compound; space group; theory; result
Mg2ScUN4; P2/m, #10; r2SCAN meta-GGA; "energy above the ground-state hull 31 meV atom⁻¹; E_coh per atom 5.52 eV/atom; ρ 6.68 g/cm3; formation energy per atom including spin-orbit coupling -1.536 eV/atom"
Pd2Se3; Cmcm; r2SCAN+rVV10; "energy above the ground-state hull 27 meV atom⁻¹; E_coh per atom 3.72 eV/atom; ρ 6.57 g/cm3"